DFT results

1. ZnCrF5 (space group C2/c): r²SCAN+DMFT at 600 K, paramagnetic largest DMFT instantaneous on-site magnetic moment (z component) 3.01 μB, DMFT long-time local moment along one axis in the paramagnetic state, maximum over sites 2.93 μB, Eg (DMFT, paramagnetic) 3.89 eV